Calculated properties

| Formula | Symmetry | Functional | Result |
|---|---|---|---|
| NaAsSe2 | R3m | PET-OMAD-S (machine-learned potential) | cell volume (hexagonal axes, 12 atoms) 276.6 Å³ |
| PtPb3Se2Te2 | Pm | SevenNet-0 (machine-learned potential) | cell volume 246.5 Å³; number of formula units Z 1 |
| rhombohedral MgCN<sub>2</sub> | R-3m | HSE06 | cell volume (hexagonal axes) 130.9 Å³; number of formula units Z 3; volume per atom 10.91 Å³ |
| hexagonal La<sub>3</sub>Pt<sub>2</sub>AuIn<sub>3</sub> | P-62m | HSEsol | cell volume 212.5 Å³; number of formula units Z 1 |
| rhombohedral ZnSiN<sub>2</sub> | R3m | LDA | cell volume (hexagonal axes) 122.8 Å³; number of atoms in the cell 12 |
| LuHAt2 | P63/mmc | r2SCAN+D3(BJ) | cell volume 218.4 Å³; number of formula units Z 2; volume per atom 27.29 Å³ |
| monoclinic NaPbBiO<sub>3</sub> | P2<sub>1</sub>/m | r2SCAN+rVV10 | cell volume (12 atoms) 204.4 Å³ |
| monoclinic Li<sub>2</sub>SrMgP<sub>2</sub> | P2/m | r2SCAN | cell volume (Z = 2) 232.3 Å³; volume per atom 19.36 Å³ |
| rhombohedral SnS<sub>2</sub> | R-3m | r2SCAN+D3(BJ) | cell volume (hexagonal axes) 621.6 Å³; number of formula units Z 9 |
| cubic Al<sub>4</sub>AsP<sub>3</sub> | P-43m | LDA | cell volume 164.8 Å³; number of formula units Z 1; volume per atom 20.60 Å³ |
| orthorhombic Ta<sub>2</sub>NbSi<sub>6</sub> | C222 | r2SCAN | cell volume 260.4 Å³; number of formula units Z 2 |
| Ta6Mn5Ru | Immm | r2SCAN | cell volume (24 atoms) 345.4 Å³ |
| Li3Al2Bi2 | C2/m | PBEsol | cell volume 320.3 Å³; number of formula units Z 2 |
| LiCaMnF6 | Cc | PBE+U | cell volume 465.8 Å³; number of formula units Z 4 |
| monoclinic Sr<sub>2</sub>CaAl<sub>2</sub>Sb<sub>4</sub> | C2/m | r2SCAN+rVV10 | cell volume 543.1 Å³; number of formula units Z 2 |
| monoclinic BaLa<sub>2</sub>HfO<sub>6</sub> | P2<sub>1</sub>/c | LDA | cell volume 312.1 Å³; number of formula units Z 2 |
| orthorhombic MgHgS<sub>2</sub> | Pmc2<sub>1</sub> | PBEsol | cell volume 191.0 Å³; number of formula units Z 2 |
| monoclinic ZnAsP | C2 | PET-MAD-S 1.6 (machine-learned potential) | cell volume (12 atoms) 241.0 Å³ |
| rhombohedral LaYAlGaO<sub>6</sub> | R3 | SevenNet-0+D3(BJ) (machine-learned potential) | cell volume (hexagonal axes, 30 atoms) 333.0 Å³; volume per atom 11.10 Å³ |
| Zr4Mo4Al3Ga | Amm2 | PBEsol | cell volume (24 atoms) 424.5 Å³; volume per atom 17.69 Å³ |
| tetragonal SrNi<sub>2</sub>In<sub>2</sub> | I4/mmm | PBEsol | cell volume 202.7 Å³; number of atoms in the cell 10 |
| Ti4GaC2Se | P-6m2 | HSE06 | cell volume 106.8 Å³; number of formula units Z 1; volume per atom 13.35 Å³ |
| Al2MnCo | P4/mmm | PBE | cell volume 49.40 Å³; number of formula units Z 1 |
| Pt2B | Pnnm | r2SCAN | cell volume 78.54 Å³; number of atoms in the cell 6; volume per atom 13.09 Å³ |